Computed values

According to r²SCAN+rVV10, Rb3Cd2Br3Cl4 (Immm) has an electron density of states mass of 0.54 m_e, an effective density of conduction states at 300 K of 1e+19 per cm³, a distance to the next conduction band of 1.33 eV, a hole mass of 2.0 m_e, a hole density of states mass of 7.3 m_e and an effective density of valence states at 300 K of 4.9e+20 per cm³.
At the r²SCAN+U level, Sr3Sn2MoO9 (C2/m) shows an electron density of states mass of 4.2 m_e, an effective density of conduction states at 300 K of 2.2e+20 per cm³, a distance to the next conduction band of its spin of 0.74 eV, a hole mass of 8.3 m_e, a hole density of states mass of 7.7 m_e and an effective density of valence states at 300 K of 5.4e+20 per cm³.
At the r²SCAN+U level, Zn2FeTeO6 (P1) shows an electron density of states mass of 0.30 m_e, an effective density of conduction states at 300 K of 4e+18 per cm³, a distance to the next conduction band of its spin of 1.66 eV, a hole mass of 23 m_e, a hole density of states mass of 14 m_e and an effective density of valence states at 300 K of 1.4e+21 per cm³.
At the r2SCAN level, SrAg2Se2 (I4/mmm) shows an electron density of states mass of 0.15 m_e, an effective density of conduction states at 300 K of 1.4e+18 per cm³, a distance to the next conduction band of 1.23 eV, a hole mass of 1.0 m_e, a hole density of states mass of 3.3 m_e and an effective density of valence states at 300 K of 1.5e+20 per cm³.
At the r2SCAN level, CsK2SbF6 (R3) shows an electron density of states mass of 1.2 m_e, an effective density of conduction states at 300 K of 3.2e+19 per cm³, a distance to the next conduction band of 0.81 eV, a hole mass of 18 m_e, a hole density of states mass of 25 m_e and an effective density of valence states at 300 K of 3.2e+21 per cm³.
According to r2SCAN, K3Sm(PO4)2 (P21/m) has an electron density of states mass of 0.85 m_e, an effective density of conduction states at 300 K of 2e+19 per cm³, a distance to the next conduction band of 0.35 eV, a hole mass of 11 m_e, a hole density of states mass of 16 m_e and an effective density of valence states at 300 K of 1.7e+21 per cm³.
At the r2SCAN level, Ca4ReN5 (I4) shows an electron density of states mass of 10 m_e, an effective density of conduction states at 300 K of 8.3e+20 per cm³, a distance to the next conduction band of 0.59 eV, a hole mass of 4.5 m_e, a hole density of states mass of 9.0 m_e and an effective density of valence states at 300 K of 6.8e+20 per cm³.
At the r²SCAN+rVV10 level, Rb2TlBi (P21/m) shows an electron density of states mass of 0.42 m_e, an effective density of conduction states at 300 K of 6.8e+18 per cm³, a distance to the next conduction band of 0.28 eV, a hole mass of 1.1 m_e, a hole density of states mass of 3.0 m_e and an effective density of valence states at 300 K of 1.3e+20 per cm³.
At the r2SCAN level, BaBe2(PO4)2 (P-3m1) shows an electron density of states mass of 0.68 m_e, an effective density of conduction states at 300 K of 1.4e+19 per cm³, a distance to the next conduction band of 1.43 eV, a hole mass of 1.7 m_e, a hole density of states mass of 3.3 m_e and an effective density of valence states at 300 K of 1.5e+20 per cm³.
At the r²SCAN+rVV10 level, In2GaBr3 (Immm) shows an electron density of states mass of 0.46 m_e, an effective density of conduction states at 300 K of 7.8e+18 per cm³, a distance to the next conduction band of 1.16 eV, a hole mass of 0.31 m_e, a hole density of states mass of 0.52 m_e and an effective density of valence states at 300 K of 9.3e+18 per cm³.
At the r²SCAN+rVV10 level, Rb5GaCl6 (C2/m) shows an electron density of states mass of 1.3 m_e, an effective density of conduction states at 300 K of 3.8e+19 per cm³, a distance to the next conduction band of 0.32 eV, a hole mass of 9.1 m_e, a hole density of states mass of 11 m_e and an effective density of valence states at 300 K of 9.1e+20 per cm³.
According to r2SCAN, NbVCo2Sn2 (Pm) has an electron density of states mass of 0.63 m_e, an effective density of conduction states at 300 K of 1.3e+19 per cm³, a distance to the next conduction band of 0.06 eV, a hole mass of 1.6 m_e, a hole density of states mass of 2.7 m_e and an effective density of valence states at 300 K of 1.1e+20 per cm³.
At the r²SCAN+U level, FeZrTaO6 (P42nm) shows an electron density of states mass of 9.6 m_e, an effective density of conduction states at 300 K of 7.5e+20 per cm³, a distance to the next conduction band of its spin of 0.00 eV, a hole mass of 2.1 m_e, a hole density of states mass of 2.1 m_e and an effective density of valence states at 300 K of 7.4e+19 per cm³.
According to r²SCAN+rVV10, Sr2PaScBi4 (P2/m) has an electron density of states mass of 1.4 m_e, an effective density of conduction states at 300 K of 4.3e+19 per cm³, a distance to the next conduction band of 0.00 eV, a hole mass of 0.73 m_e, a hole density of states mass of 1.4 m_e and an effective density of valence states at 300 K of 4.1e+19 per cm³.
At the r²SCAN+rVV10 level, C8H15NO6 (P1) shows an electron density of states mass of 11 m_e, an effective density of conduction states at 300 K of 9e+20 per cm³, a distance to the next conduction band of 0.07 eV, a hole mass of 4.7 m_e, a hole density of states mass of 7.0 m_e and an effective density of valence states at 300 K of 4.7e+20 per cm³.
At the r²SCAN+rVV10 level, Tl3LaTb2Se6 (C2/m) shows an electron density of states mass of 3.1 m_e, an effective density of conduction states at 300 K of 1.4e+20 per cm³, a distance to the next conduction band of 0.01 eV, a hole mass of 0.31 m_e, a hole density of states mass of 0.32 m_e and an effective density of valence states at 300 K of 4.6e+18 per cm³.
According to r²SCAN+U, NaFe3V3O12 (P1) has an electron density of states mass of 7.7 m_e, an effective density of conduction states at 300 K of 5.3e+20 per cm³, a distance to the next conduction band of its spin of 0.03 eV, a distance to the conduction bottom of the other spin of 0.08 eV, a hole mass of 34 m_e and a hole density of states mass of 9.6 m_e.
According to r2SCAN, KLi6RuO6 (R-3m) has an electron density of states mass of 25 m_e, an effective density of conduction states at 300 K of 3.1e+21 per cm³, a distance to the next conduction band of its spin of 0.00 eV, a hole mass of 11 m_e, a hole density of states mass of 20 m_e and an effective density of valence states at 300 K of 2.3e+21 per cm³.
At the r2SCAN level, AgPd(IO3)3 (P-1) shows an electron density of states mass of 5.6 m_e, an effective density of conduction states at 300 K of 3.3e+20 per cm³, a distance to the next conduction band of 0.17 eV, a hole mass of 11 m_e, a hole density of states mass of 7.5 m_e and an effective density of valence states at 300 K of 5.1e+20 per cm³.
At the r²SCAN+rVV10 level, CsRbAgP (Ama2) shows an electron density of states mass of 0.58 m_e, an effective density of conduction states at 300 K of 1.1e+19 per cm³, a distance to the next conduction band of 0.32 eV, a hole mass of 2.4 m_e, a hole density of states mass of 2.3 m_e and an effective density of valence states at 300 K of 8.8e+19 per cm³.
At the r²SCAN+rVV10 level, C20H16Cl2O4S2 (P-1) shows an electron density of states mass of 11 m_e, an effective density of conduction states at 300 K of 9.5e+20 per cm³, a distance to the next conduction band of 0.49 eV, a hole mass of 3.1 m_e, a hole density of states mass of 4.8 m_e and an effective density of valence states at 300 K of 2.6e+20 per cm³.
At the r2SCAN level, Zn3As2O6 (P21/c) shows an electron density of states mass of 2.3 m_e, an effective density of conduction states at 300 K of 8.9e+19 per cm³, a distance to the next conduction band of 0.00 eV, a hole mass of 6.9 m_e, a hole density of states mass of 6.1 m_e and an effective density of valence states at 300 K of 3.7e+20 per cm³.
According to r2SCAN, InCm2SbO7 (Imma) has an electron density of states mass of 0.31 m_e, an effective density of conduction states at 300 K of 4.4e+18 per cm³, a distance to the next conduction band of its spin of 1.47 eV, a distance to the conduction bottom of the other spin of 0.00 eV, a hole mass of 2.8 m_e and a hole density of states mass of 5.0 m_e.
According to r²SCAN+U, MgFeVO4 (P41) has an electron density of states mass of 2.9 m_e, an effective density of conduction states at 300 K of 1.2e+20 per cm³, a distance to the next conduction band of its spin of 0.12 eV, a distance to the conduction bottom of the other spin of 1.57 eV, a hole mass of 4.3 m_e and a hole density of states mass of 3.9 m_e.
At the r2SCAN level, RuOF (P42/m) shows an electron density of states mass of 8.4 m_e, an effective density of conduction states at 300 K of 6.1e+20 per cm³, a distance to the next conduction band of its spin of 0.00 eV, a hole mass of 4.5 m_e, a hole density of states mass of 9.1 m_e and an effective density of valence states at 300 K of 6.9e+20 per cm³.
According to r2SCAN, CaZn3(CO3)4 (R32) has an electron density of states mass of 1.7 m_e, an effective density of conduction states at 300 K of 5.5e+19 per cm³, a distance to the next conduction band of 0.64 eV, a hole mass of 3.4 m_e, a hole density of states mass of 3.4 m_e and an effective density of valence states at 300 K of 1.6e+20 per cm³.
At the r²SCAN+U level, RaCuFeF7 (C2) shows an electron density of states mass of 14 m_e, an effective density of conduction states at 300 K of 1.4e+21 per cm³, a distance to the next conduction band of its spin of 0.00 eV, a hole mass of 13 m_e, a hole density of states mass of 9.9 m_e and an effective density of valence states at 300 K of 7.8e+20 per cm³.
According to r²SCAN+rVV10, K2SrCeSe4 (P2/m) has an electron density of states mass of 29 m_e, an effective density of conduction states at 300 K of 4e+21 per cm³, a distance to the next conduction band of 0.00 eV, a hole mass of 1.3 m_e, a hole density of states mass of 1.6 m_e and an effective density of valence states at 300 K of 5e+19 per cm³.
At the r2SCAN level, Na2Th(PO4)2 (C2/c) shows an electron density of states mass of 35 m_e, an effective density of conduction states at 300 K of 5.2e+21 per cm³, a distance to the next conduction band of 0.00 eV, a hole mass of 7.7 m_e, a hole density of states mass of 5.7 m_e and an effective density of valence states at 300 K of 3.4e+20 per cm³.
According to r²SCAN+rVV10, Cs8O3Cl2 (C2/m) has an electron density of states mass of 0.46 m_e, an effective density of conduction states at 300 K of 7.8e+18 per cm³, a distance to the next conduction band of 1.00 eV, a hole mass of 8.4 m_e, a hole density of states mass of 10 m_e and an effective density of valence states at 300 K of 8.2e+20 per cm³.
At the r2SCAN level, CdGaPS (R3m) shows an electron density of states mass of 0.13 m_e, an effective density of conduction states at 300 K of 1.2e+18 per cm³, a distance to the next conduction band of 0.88 eV, a hole mass of 0.48 m_e, a hole density of states mass of 1.2 m_e and an effective density of valence states at 300 K of 3.1e+19 per cm³.
At the r2SCAN level, LuAg5F8 (I-4) shows an electron density of states mass of 0.48 m_e, an effective density of conduction states at 300 K of 8.4e+18 per cm³, a distance to the next conduction band of 4.35 eV, a hole mass of 5.5 m_e, a hole density of states mass of 10 m_e and an effective density of valence states at 300 K of 8.4e+20 per cm³.